First-principles data

When PtLaIn2 (Cmcm, orthorhombic) is calculated with HSE06, the V/N is 23.7 Å³/atom.

When the point defect Va_Si× in CaBe2Ge2-type Ir2YSi2 (2b position, fractional coordinates (0.75, 0.25, 0.5), silicon-rich conditions) is calculated with r²SCAN, the unrelaxed E_form is 2.26 eV and the Δμ_tot is 0.0 μB.

We ran PBEsol on Sn4Hg2Se5Te (P3m1, trigonal) and found that its formation energy from the elements is -0.31 eV per atom.

When p-type carriers in tolovkite (IrSbS) (P213, cubic) is calculated with r2SCAN with spin–orbit coupling, the maximum S²σ/τ at 300 K is 17 ×10¹⁰ W/(m K² s), the maximum S²σ/τ at 600 K is 36 ×10¹⁰ W/(m K² s) and the maximum S²σ/τ at 900 K is 49 ×10¹⁰ W/(m K² s).